DFT results

[r2SCAN meta-GGA] WLuO4Cl (#2): distance to the convex hull = 0.0 meV atom⁻¹, E_coh = 6.37 eV per atom, density = 6.46 g/cm3, E_form (SOC) = -2.789 eV per atom
[r2SCAN meta-GGA] Nb2CaN4 (#63): distance to the convex hull = 0.0 meV atom⁻¹, E_coh = 6.12 eV per atom, density = 5.60 g/cm3
[r2SCAN meta-GGA] Pr3WO6Cl3 (P63/m) (remark: 4f levels left out): distance to the convex hull = 0.0 meV atom⁻¹, density = 6.55 g/cm3, E_form (SOC) = -3.104 eV per atom
[r2SCAN+rVV10] C8H6ClFO3 (#4): distance to the convex hull = 250 meV atom⁻¹, E_coh = 5.02 eV per atom, density = 1.69 g/cm3
[r2SCAN meta-GGA] BaP3NO11 (#14): distance to the convex hull = 41 meV atom⁻¹, E_coh = 5.02 eV per atom, density = 2.68 g/cm3
[r2SCAN meta-GGA] MgAgLiCl4 (#74): distance to the convex hull = 14 meV atom⁻¹, E_coh = 3.31 eV per atom, density = 3.02 g/cm3
[r2SCAN meta-GGA] CaCuPu2O8 (Cmmm): distance to the convex hull = 121 meV atom⁻¹, E_coh = 5.36 eV per atom, density = 7.59 g/cm3, E_form (SOC) = -2.505 eV per atom
[r2SCAN meta-GGA] YPbLiF6 (#163): distance to the convex hull = 116 meV atom⁻¹, E_coh = 4.99 eV per atom, density = 4.97 g/cm3, E_form (SOC) = -3.411 eV per atom
[r2SCAN+rVV10] TmEr3K4Te8 (#166) (remark: 4f levels left out): distance to the convex hull = 0.0 meV atom⁻¹, density = 5.61 g/cm3, E_form (SOC) = -1.621 eV per atom
[r2SCAN+rVV10] KCs2HTe (#123): distance to the convex hull = 45 meV atom⁻¹, E_coh = 2.32 eV per atom, density = 3.90 g/cm3, E_form (SOC) = -0.853 eV per atom
[r2SCAN meta-GGA] SrV3O9 (C2221): distance to the convex hull = 127 meV atom⁻¹, E_coh = 5.68 eV per atom, density = 2.89 g/cm3
[r2SCAN+rVV10] Pr4N2Te3 (#62) (remark: 4f levels left out): distance to the convex hull = 0.0 meV atom⁻¹, density = 6.45 g/cm3, E_form (SOC) = -1.748 eV per atom
[r2SCAN+rVV10] NdPbTlBr6 (#163) (remark: 4f levels left out): distance to the convex hull = 68 meV atom⁻¹, density = 5.02 g/cm3, E_form (SOC) = -1.437 eV per atom
[r2SCAN meta-GGA] AuOF (R-3): distance to the convex hull = 0.0 meV atom⁻¹, E_coh = 3.03 eV per atom, density = 7.20 g/cm3, E_form (SOC) = -0.676 eV per atom
[r2SCAN meta-GGA] Be2SrSi2O7 (#31): distance to the convex hull = 0.0 meV atom⁻¹, E_coh = 6.35 eV per atom, density = 3.56 g/cm3
[r2SCAN meta-GGA] RbCO2N5 (#9): distance to the convex hull = 626 meV atom⁻¹, E_coh = 4.36 eV per atom, density = 2.43 g/cm3